Formula & Space group & Method & Remark & Result & measured \\
\hline
Ba2Pt5Si4 & C2/m & r²SCAN & - & E_hull 101 meV/atom; cohesive energy (E_coh) 5.54 eV/atom; DOS at EF 0.46 per eV per atom; unrenormalized Sommerfeld coefficient γ0 12.1 mJ/(mol K²); volumetric mass density 9.75 g/cm3; formation energy E_f calculated with spin–orbit coupling (SOC) -0.870 eV/atom & - \\
La6RuSn2 & No. 189 & r²SCAN & - & E_hull 58 meV/atom; cohesive energy (E_coh) 4.62 eV/atom; DOS at EF 1.11 per eV per atom; unrenormalized Sommerfeld coefficient γ0 23.49 mJ/(mol K²); volumetric mass density 6.89 g/cm3; formation energy E_f calculated with spin–orbit coupling (SOC) -0.578 eV/atom & - \\
Hf4C2Sb & No. 63 & r²SCAN & - & E_hull 76 meV/atom; cohesive energy (E_coh) 6.98 eV/atom; DOS at EF 0.26 per eV per atom; unrenormalized Sommerfeld coefficient γ0 4.20 mJ/(mol K²); volumetric mass density 12.32 g/cm3; formation energy E_f calculated with spin–orbit coupling (SOC) -0.804 eV/atom & - \\
BaGe2 (barium digermanide) & No. 164 & r²SCAN & - & E_hull 26 meV/atom; cohesive energy (E_coh) 3.87 eV/atom; DOS at EF 0.10 per eV per atom; unrenormalized Sommerfeld coefficient γ0 0.69 mJ/(mol K²); volumetric mass density 5.60 g/cm3 & BaGe2 (orthorhombic BaSi2 type, Pnma): density 5.14 g/cm³ \\
Ba3YbNb2O9 & No. 164 & r²SCAN & - & E_hull 0.0 meV/atom; cohesive energy (E_coh) 6.37 eV/atom; DOS at EF 0.41 per eV per atom; unrenormalized Sommerfeld coefficient γ0 14.5 mJ/(mol K²); volumetric mass density 6.91 g/cm3; formation energy E_f calculated with spin–orbit coupling (SOC) -3.267 eV/atom & - \\
TlCrBrCl2 & P4/mmm & r2SCAN+U+rVV10 & - & E_hull 23 meV/atom; DOS at EF 0.16 per eV per atom; unrenormalized Sommerfeld coefficient γ0 1.90 mJ/(mol K²); volumetric mass density 5.35 g/cm3; formation energy E_f calculated with spin–orbit coupling (SOC) -1.129 eV/atom & - \\
SnMoO2 & P2/c & r2SCAN+U+rVV10 & - & E_hull 67 meV/atom; DOS at EF 0.12 per eV per atom; unrenormalized Sommerfeld coefficient γ0 1.16 mJ/(mol K²); volumetric mass density 6.83 g/cm3; formation energy E_f calculated with spin–orbit coupling (SOC) -1.518 eV/atom & - \\
HfP2 (hafnium diphosphide) & No. 62 & r²SCAN & - & E_hull 6 meV/atom; cohesive energy (E_coh) 5.39 eV/atom; DOS at EF 0.11 per eV per atom; unrenormalized Sommerfeld coefficient γ0 0.81 mJ/(mol K²); volumetric mass density 8.11 g/cm3; formation energy E_f calculated with spin–orbit coupling (SOC) -1.009 eV/atom & density 8.165 g/cm³ (X-ray) \\
Ag5Cu2F12 & No. 8 & r2SCAN+U & - & E_hull 42 meV/atom; DOS at EF 0.25 per eV per atom; unrenormalized Sommerfeld coefficient γ0 11.2 mJ/(mol K²); volumetric mass density 5.83 g/cm3 & - \\
Ca2Ni3Zn2 & No. 12 & r²SCAN & - & E_hull 92 meV/atom; cohesive energy (E_coh) 3.16 eV/atom; DOS at EF 0.51 per eV per atom; unrenormalized Sommerfeld coefficient γ0 8.40 mJ/(mol K²); volumetric mass density 5.47 g/cm3 & - \\
Co3Cu2Al8 & Cmmm & r²SCAN & - & E_hull 72 meV/atom; cohesive energy (E_coh) 4.22 eV/atom; DOS at EF 0.32 per eV per atom; unrenormalized Sommerfeld coefficient γ0 9.9 mJ/(mol K²); volumetric mass density 4.71 g/cm3 & - \\
YZn4Ga2 & No. 65 & r²SCAN & - & E_hull 46 meV/atom; cohesive energy (E_coh) 2.57 eV/atom; DOS at EF 0.27 per eV per atom; unrenormalized Sommerfeld coefficient γ0 4.48 mJ/(mol K²); volumetric mass density 6.88 g/cm3 & - \\
Hf3Ru3GeSi2 & No. 189 & r²SCAN & - & E_hull 58 meV/atom; cohesive energy (E_coh) 6.57 eV/atom; DOS at EF 0.38 per eV per atom; unrenormalized Sommerfeld coefficient γ0 8.01 mJ/(mol K²); volumetric mass density 11.3 g/cm3; formation energy E_f calculated with spin–orbit coupling (SOC) -0.888 eV/atom & - \\
V4Zn & No. 139 & r²SCAN & - & E_hull 17 meV/atom; cohesive energy (E_coh) 4.05 eV/atom; DOS at EF 1.00 per eV per atom; unrenormalized Sommerfeld coefficient γ0 11.75 mJ/(mol K²); volumetric mass density 6.51 g/cm3 & - \\
La6GeAs5 & C2/m & r2SCAN+rVV10 & - & E_hull 59 meV/atom; cohesive energy (E_coh) 5.36 eV/atom; DOS at EF 0.60 per eV per atom; unrenormalized Sommerfeld coefficient γ0 16.9 mJ/(mol K²); volumetric mass density 6.00 g/cm3 & - \\
LaAu3Te3 & No. 148 & r2SCAN+rVV10 & - & E_hull 146 meV/atom; cohesive energy (E_coh) 3.89 eV/atom; DOS at EF 0.02 per eV per atom; unrenormalized Sommerfeld coefficient γ0 0.35 mJ/(mol K²); volumetric mass density 9.19 g/cm3; formation energy E_f calculated with spin–orbit coupling (SOC) -0.563 eV/atom & - \\
SrPtBi & No. 109 & r2SCAN+rVV10 & - & E_hull 46 meV/atom; cohesive energy (E_coh) 4.36 eV/atom; DOS at EF 0.35 per eV per atom; unrenormalized Sommerfeld coefficient γ0 2.46 mJ/(mol K²); volumetric mass density 9.68 g/cm3; formation energy E_f calculated with spin–orbit coupling (SOC) -0.764 eV/atom & - \\
RbCr2Se4 & No. 12 & r2SCAN+rVV10 & - & E_hull 34 meV/atom; cohesive energy (E_coh) 3.67 eV/atom; DOS at EF 0.35 per eV per atom; unrenormalized Sommerfeld coefficient γ0 5.74 mJ/(mol K²); volumetric mass density 4.58 g/cm3 & - \\
Ca2Pd3AuAl4 & No. 115 & r²SCAN & - & E_hull 80 meV/atom; cohesive energy (E_coh) 4.19 eV/atom; DOS at EF 0.47 per eV per atom; unrenormalized Sommerfeld coefficient γ0 11.2 mJ/(mol K²); volumetric mass density 6.07 g/cm3; formation energy E_f calculated with spin–orbit coupling (SOC) -0.766 eV/atom & - \\
Ba7PSe5 & No. 63 & r2SCAN+rVV10 & - & E_hull 47 meV/atom; cohesive energy (E_coh) 4.55 eV/atom; DOS at EF 0.40 per eV per atom; unrenormalized Sommerfeld coefficient γ0 12.2 mJ/(mol K²); volumetric mass density 4.81 g/cm3 & - \\
MnNi7As2Te2 & No. 139 & r²SCAN & - & E_hull 81 meV/atom; cohesive energy (E_coh) 4.02 eV/atom; DOS at EF 0.47 per eV per atom; unrenormalized Sommerfeld coefficient γ0 13.2 mJ/(mol K²); volumetric mass density 7.88 g/cm3; formation energy E_f calculated with spin–orbit coupling (SOC) -0.180 eV/atom & - \\
V12RuGe3 & No. 47 & r²SCAN & - & E_hull 10 meV/atom; cohesive energy (E_coh) 4.99 eV/atom; DOS at EF 0.91 per eV per atom; unrenormalized Sommerfeld coefficient γ0 34.2 mJ/(mol K²); volumetric mass density 7.27 g/cm3 & - \\
Fe5CoSi2 & No. 115 & r²SCAN & - & E_hull 11 meV/atom; cohesive energy (E_coh) 4.93 eV/atom; DOS at EF 0.57 per eV per atom; unrenormalized Sommerfeld coefficient γ0 10.80 mJ/(mol K²); volumetric mass density 7.44 g/cm3 & - \\
Ti2NiRhSb2 & No. 160 & r²SCAN & - & E_hull 51 meV/atom; cohesive energy (E_coh) 4.82 eV/atom; DOS at EF 0.61 per eV per atom; unrenormalized Sommerfeld coefficient γ0 8.58 mJ/(mol K²); volumetric mass density 7.63 g/cm3; formation energy E_f calculated with spin–orbit coupling (SOC) -0.720 eV/atom & - \\
Cu2TeS & R3m & r²SCAN & - & E_hull 39 meV/atom; cohesive energy (E_coh) 3.41 eV/atom; DOS at EF 0.82 per eV per atom; unrenormalized Sommerfeld coefficient γ0 7.76 mJ/(mol K²); volumetric mass density 5.76 g/cm3; formation energy E_f calculated with spin–orbit coupling (SOC) -0.154 eV/atom & - \\
AgCuCr4Se8 & No. 216 & r²SCAN & - & E_hull 8 meV/atom; cohesive energy (E_coh) 3.60 eV/atom; DOS at EF 0.37 per eV per atom; unrenormalized Sommerfeld coefficient γ0 12.2 mJ/(mol K²); volumetric mass density 5.76 g/cm3 & - \\
MnPtZn4 & No. 11 & r²SCAN & - & E_hull 38 meV/atom; cohesive energy (E_coh) 2.78 eV/atom; DOS at EF 0.28 per eV per atom; unrenormalized Sommerfeld coefficient γ0 3.96 mJ/(mol K²); volumetric mass density 10.1 g/cm3; formation energy E_f calculated with spin–orbit coupling (SOC) -0.303 eV/atom & - \\
Sr2Pd2In & No. 43 & r²SCAN & - & E_hull 20 meV/atom; cohesive energy (E_coh) 3.53 eV/atom; DOS at EF 0.57 per eV per atom; unrenormalized Sommerfeld coefficient γ0 6.70 mJ/(mol K²); volumetric mass density 6.41 g/cm3 & - \\
AgTe2 & P63/mmc & r2SCAN+rVV10 & - & E_hull 54 meV/atom; cohesive energy (E_coh) 2.71 eV/atom; DOS at EF 0.46 per eV per atom; unrenormalized Sommerfeld coefficient γ0 3.27 mJ/(mol K²); volumetric mass density 6.56 g/cm3; formation energy E_f calculated with spin–orbit coupling (SOC) 0.009 eV/atom & - \\
Mg3Pt2Ag & No. 65 & r²SCAN & - & E_hull 14 meV/atom; cohesive energy (E_coh) 3.91 eV/atom; DOS at EF 0.27 per eV per atom; unrenormalized Sommerfeld coefficient γ0 3.84 mJ/(mol K²); volumetric mass density 9.71 g/cm3; formation energy E_f calculated with spin–orbit coupling (SOC) -0.650 eV/atom & - \\
Hf2Ti3Ge4 & P21/c & r²SCAN & - & E_hull 0.0 meV/atom; cohesive energy (E_coh) 5.52 eV/atom; DOS at EF 0.60 per eV per atom; unrenormalized Sommerfeld coefficient γ0 12.69 mJ/(mol K²); volumetric mass density 8.70 g/cm3; formation energy E_f calculated with spin–orbit coupling (SOC) -0.815 eV/atom & - \\
Dy6Ni2Sn & Immm & r²SCAN & 4f levels left out & E_hull 37 meV/atom; DOS at EF 0.83 per eV per atom; unrenormalized Sommerfeld coefficient γ0 17.64 mJ/(mol K²); volumetric mass density 8.88 g/cm3; formation energy E_f calculated with spin–orbit coupling (SOC) -0.435 eV/atom & - \\